DFT results

| crystal | space group | expt. | theory | remark | ΔH_f [eV atom⁻¹] |
|---|---|---|---|---|---|
| tetragonal CdTb2Ge2 | P4/mbm, No. 127 | - | r2SCAN meta-GGA | - | -0.83 |
| hexagonal Al2Pd3Y | P6/mmm, No. 191 | - | HSE06 hybrid DFT | - | -1.04 |
| Y2Ge2O7 | C2/m | - | r2SCAN meta-GGA | - | -2.83 |
| rock-salt europium sulfide | - | formation enthalpy -106.7 kcal/mol (298 K) | PET-OMat (a learned potential that was trained on PBE), at its own relaxed structure and not DFT's | - | -2.17 |
| tetragonal ZnPt3Ag2 | P4/mmm, No. 123 | - | LAK | doubtful: it includes the strain energy of another functional's geometry | -0.21 |
| monoclinic Hg2Cd4SeTe5 | Cm, No. 8 | - | r2SCAN meta-GGA | - | -0.45 |
| BaVS3 | Cc | - | r2SCAN meta-GGA | - | -1.67 |
| Gd5AgS8 | I-4 | - | r2SCAN meta-GGA | - | -2.09 |
| monoclinic AuMgCaI5 | C2/m, No. 12 | - | r2SCANh | - | -1.19 |
| monoclinic InPO4·2H2O | - | - | r2SCAN meta-GGA | - | -1.66 |
| monoclinic ordered KAlSe1.5Te0.5 | C2, No. 5 | - | r2SCAN+D3(BJ)-ATM | doubtful: it includes the strain energy of another functional's geometry | -1.20 |
| orthorhombic Ag6Ti2HfMg3 | Cmmm, No. 65 | - | MACE-MPA-0 (machine-learned potential) | - | -0.08 |
| orthorhombic ordered In0.5Ga0.5Bi | Pmm2, No. 25 | - | HSE06 hybrid DFT | doubtful: it includes the strain energy of another functional's geometry | 0.07 |
| tetragonal Li3Zn | I4/mmm, No. 139 | - | OFR2 | doubtful: it includes the strain energy of another functional's geometry | -0.08 |
| hexagonal Zn3S2Te | P63mc, No. 186 | - | HSE06 hybrid DFT | - | -0.78 |
| monoclinic Zn6TeS4Se | Cm, No. 8 | - | GGA-PBEsol | - | -0.71 |